Simulation summary

- F$_{6}$NiRh (space group P$\bar{3}$1c, No. 163): DFT (PBEsol) volume of the unit cell (16 atoms) 180.7 Å³
- delta-NW (space group P$\bar{6}$m2, No. 187): DFT (PBEsol) volume of the unit cell (Z = 1) 20.08 Å³
- AsGa$_{4}$N$_{2}$P (space group I$\bar{4}$2m, No. 121): HSE06 hybrid DFT volume of the unit cell (16 atoms) 255.5 Å³
- In$_{2}$Ni (space group P4/mmm, No. 123): MS1 volume of the unit cell 57.99 Å³, number of atoms in the cell 3
- CuO$_{2}$Pd (space group R$\bar{3}$m, No. 166): DFT-LDA volume of the unit cell (hexagonal axes) 127.1 Å³, number of formula units Z 3, volume per atom 10.59 Å³
- Ga$_{3}$MnNi$_{4}$ (space group R$\bar{3}$m, No. 166): DFT (PBEsol) volume of the unit cell (hexagonal axes, 24 atoms) 282.7 Å³
- MnPb$_{4}$Se$_{2}$Te$_{3}$ (space group I4mm, No. 107): HSE06 hybrid DFT (remark: not the ground state) volume of the unit cell (20 atoms) 620.4 Å³, volume per atom 31.02 Å³
- Po$_{2}$Rb$_{3}$TaTe$_{2}$ (space group Fmm2, No. 42): PET-MAD-S 1.6 (machine-learned potential) volume of the unit cell 1411 Å³, number of formula units Z 4, volume per atom 44.10 Å³